* CaCdC2O6 (R-3): PBEsol unit cell volume (hexagonal axes) 353.3 Å³, number of formula units Z 3
* CdSnSe2 (No. 12): PET-OMAD-S (machine-learned potential) unit cell volume (8 atoms) 193.1 Å³
* Mg4AlGa3As4O4 (No. 1): optPBE-vdW unit-cell volume 278.7 Å³, number of formula units Z 1
* AlN (No. 160): PBEsol+D3(BJ) unit-cell volume (hexagonal axes) 310.4 Å³, number of atoms in the cell 30
* Pb3SrTa2Se9 (No. 164): HSE06 conventional cell volume 472.3 Å³, number of formula units Z 1
* HfTiC2 (No. 65): optB86b-vdW conventional cell volume 94.70 Å³, number of formula units Z 2
* K2BaMnV2O8 (No. 164): PBEsol unit-cell volume (14 atoms) 201.9 Å³
* WZnO2 (No. 166): PBEsol volume of the conventional unit cell (hexagonal axes, 12 atoms) 142.2 Å³
* B3 ZnO: PET-OMat-S (machine-learned potential) unit-cell volume 99.17 Å³, number of formula units Z 4
* CoNi2Be3 (No. 65): r²SCAN volume of the unit cell 205.7 Å³, number of atoms in the cell 24, volume per atom 8.570 Å³
* HoIr (No. 221): rVV10 unit cell volume 40.70 Å³, number of atoms in the cell 2
* HfW3Mo2N6 (C2/m): SevenNet-l3i5 (machine-learned potential) unit cell volume 252.9 Å³, number of formula units Z 2
* TiPSe (No. 71): MS0 conventional cell volume (Z = 4) 198.8 Å³, volume per atom 16.57 Å³
* InZnSiN3 (No. 9): PET-OMat-S (machine-learned potential) unit cell volume (Z = 4) 292.5 Å³
* MgCu2GeSe4 (No. 82): HSE06 volume of the unit cell (16 atoms) 365.7 Å³
* m-LaNbO4: r²SCANh unit cell volume 333.6 Å³, number of formula units Z 4